Computed values

- orthorhombic Hg3Se2Te (Imm2): PBEsol volume of the conventional unit cell 367.7 Å³, number of atoms in the cell 12, volume per atom 30.64 Å³
- hexagonal IrRhCr2 (P63/mmc): r2SCAN volume of the conventional unit cell 109.8 Å³, number of formula units Z 2
- cubic Rh3Ge7 (Im-3m): r2SCAN volume of the conventional unit cell (Z = 4) 653.6 Å³
- C14H7N3O6 (P2/c): r²SCAN+rVV10 volume of the conventional unit cell (Z = 2) 625.2 Å³